According to r2SCAN with HSE06's shift, glassy Ge₁₄Si₁₉Se₃₁S₃₆ (remark: a learned potential made the glass) has a n at 1550 nm of 2.059.
According to r2SCAN with HSE06's shift, amorphous Ge49Sn13Se38 (remark: a learned potential made the glass) has a n at 1550 nm of 4.321.
At the r2SCAN with HSE06's shift level, glassy Ge₃₈As₃₂S₃₀ (remark: a learned potential made the glass) shows a n at 1550 nm of 3.924.
According to r2SCAN with HSE06's shift, amorphous Ge7Se62Te31 (remark: a learned potential made the glass) has a n at 1550 nm of 3.392.
According to r2SCAN with HSE06's shift, glassy Sb₃₁Te₆₂Se₇ (remark: a learned potential made the glass) has a n at 1550 nm of 4.942.
According to r2SCAN with HSE06's shift, glassy Ge₂₂Sb₇Te₂₈Se₄₃ (remark: a learned potential made the glass) has a n at 1550 nm of 3.180.
According to r2SCAN with HSE06's shift, glassy Ga₂₉Te₅₉S₁₂ (remark: a learned potential made the glass) has a n at 1550 nm of 3.809.
According to r2SCAN with HSE06's shift, glassy Ge₂₀P₁₀Se₇₀ (at.%) (remark: a learned potential made the glass) has a n at 1550 nm of 2.532.
At the r2SCAN with HSE06's shift level, glassy Ge₄₅Si₁₈Se₃₇ (remark: a learned potential made the glass) shows a n at 1550 nm of 3.543.
At the r2SCAN with HSE06's shift level, glassy Sn₇Sb₅₅Se₃₈ (remark: a learned potential made the glass) shows a n at 1550 nm of 4.884.
At the r2SCAN with HSE06's shift level, glassy Ge₂₉Sb₁₁Se₆₀ (remark: a learned potential made the glass) shows a n at 1550 nm of 2.918.
According to r2SCAN with HSE06's shift, glassy In₈Sb₇Te₆₁Se₂₄ (remark: a learned potential made the glass) has a n at 1550 nm of 4.435.